The (001) surface of Zr2CoNi6 (space group C2/m) was studied in BEEF-vdW, on RPBE's structures, where its adsorption energy of H by BEEF-vdW equals -0.62 eV.